DFT results

According to r²SCAN+rVV10, monoclinic HfO₂(101̄)/cubic Ir(100) (remark: this method missed its lab check) has a bulk-crystal DC dielectric constant of the film material in the thickness direction of 16.1 and a bulk electronic dielectric constant of the film material normal to the interface of 4.43.
According to r²SCAN+rVV10, cubic ZrO₂(111) (distorted by relaxation)/cubic Rh(111) (remark: this method missed its lab check) has a bulk-crystal DC dielectric constant of the film material in the thickness direction of 37.8 and a bulk electronic dielectric constant of the film material normal to the interface of 5.33.
According to r²SCAN+rVV10, Pnma CaZrO3(010) on Fm-3m Al(100) (remark: this method missed its lab check) has a bulk-crystal DC dielectric constant of the film material in the thickness direction of 49.4 and a bulk electronic dielectric constant of the film material normal to the interface of 4.23.